DFT results

RhIr2Te3Cl3 [Cmc21] by r²SCAN+D4 → unit cell volume (Z = 4) 857.2 Å³, volume per atom 23.81 Å³
RbHI$_{2}$ [#140] by r²SCAN+D3(BJ)-ATM → unit cell volume 590.5 Å³, number of atoms in the cell 16, volume per atom 36.91 Å³